MS-B86bl run on GaPdNb6 (Pm-3, #200) finished: E_form = -0.21 eV per atom